- Sr2Mn2CmO7 in No. 139: HSE06 largest absolute value of the integrated magnetization in a Cm atomic sphere 6.68 μB, maximum absolute local magnetic moment on Mn (atomic-sphere integration) 3.05 μB
- Sn2Ca6NF in No. 225, free holes: r²SCAN + spin-orbit coupling (remark: The undoped crystal's own electrons and holes change the coefficient by 10 μV/K or more up to 10¹⁸ per cm³ at 600 K and up to 10¹⁹ at 900 K, and the second set's often at heavier doping and lower temperature too. Those values hang on the gap, and on giving electrons and holes the same relaxation time. r2SCAN usually makes a gap too narrow. HSE06 gives these bands a gap of 0.51 eV) Seebeck coefficient S at T = 600 K and doping concentration 1e+18 cm⁻³ 148 μV/K, Seebeck coefficient S at T = 600 K and doping concentration 1e+19 cm⁻³ 236 μV/K, Seebeck coefficient S at T = 600 K and doping concentration 1e+20 cm⁻³ 112 μV/K
- Sr4MgPdSi2 in I4/mcm: r2SCAN excess of the DOS just below EF over the DOS just above EF -57 %, smaller of the densities of states just below and just above the Fermi level 0.09 per eV per atom
- Ga4Zn4Mg3 in No. 71: r2SCAN worst-axis ρ0λ 26.6 ×10⁻¹⁶ Ω m²
- Cu2Ba3Si4 in No. 12: r2SCAN shear modulus 33.4 GPa, E 83.6 GPa, ν 0.25, crystallographic density Dx 4.76 g/cm^3, bulk modulus B 55.9 GPa, AU 0.09
- Ba2SiTe2Se2 in P21/m, at 300 K: r²SCAN+rVV10 lattice contribution to the thermal conductivity parallel to a 0.96 W/m·K, lattice thermal conductivity κl in the b direction 1.3 W/m·K, κL along c 1.1 W/m·K
- GaCuSr in No. 198: r2SCAN optical dielectric constant (real part, 633 nm) -5.4, dielectric loss factor ε″ at 633 nm wavelength 19
- V5RbS8 in No. 8: r2SCAN electric field gradient Vzz at Rb 5.08 ×10²¹ V/m², asymmetry parameter of the electric field gradient at Rb 0.53, magnitude of CQ(Rb) 16.4 MHz, highest-frequency Rb NQR line 8.57 MHz
- Sb4Se3Te3 in No. 166: rev-vdW-DF2 atomic volume 29.8 Å3/atom
- Cu2Y in No. 74: r²SCAN, Reuss's bound at 300 K bulk modulus (Reuss bound) at 300 K calculated with r²SCAN 78.4 GPa
- LiNa2RbCl4 in No. 63: r²SCAN+rVV10 shifted to the HSE06 gap refractive index na at 589 nm 1.61, refractive index nb at 589 nm 1.61, refractive index along the c axis at 589 nm 1.60
- V4MgO10 in No. 38: HSE06 site magnetic moment (max.) 0.69 μB, saturation magnetisation μ_0M_s 0.00 T, FM stabilisation energy against the most favourable competing order -8 meV per magnetic atom
- gamma-indium(III) selenide in No. 169, (0001) facet: r²SCAN+rVV10 (remark: perhaps lowered by a distortion) specific surface energy 0.37 J/m2
- Cu2NiCo in P4/mmm: PBEsol+DMFT max. long-lived d moment (PM state) 1.495 μB, largest instantaneous d-shell magnetic moment 1.783 μB, quasi-particle mass in units of the bare band mass 5.601
- HfP2S6 in No. 43: r²SCAN+rVV10 energy above the convex hull 0.0 meV atom⁻¹, cohesive energy (E_coh) 4.36 eV per atom, crystallographic density Dx 3.06 g/cm^3, ΔEf with SOC -0.780 eV per atom
- BaSnB2O6 in No. 148, free holes: HSE06 + spin-orbit coupling (remark: The holes are so heavy that they may hop rather than move in bands, which the calculation assumes) max. power factor/τ (T = 300 K) 22 ×10¹⁰ W/(m K² s), max. power factor/τ (T = 600 K) 21 ×10¹⁰ W/(m K² s), max. power factor/τ (T = 900 K) 20 ×10¹⁰ W/(m K² s)